According to r2SCAN, the (001) surface of ScRh4In3 in I4/mmm (ending in half a plane of In over 2 Rh) has a surface energy of 1.68 J/m². At the r2SCAN level, the tetragonal Ag$_2$CaZn$_2$ (100) surface in No. 139 (8.2 Å film) shows a surface energy of 0.87 J/m².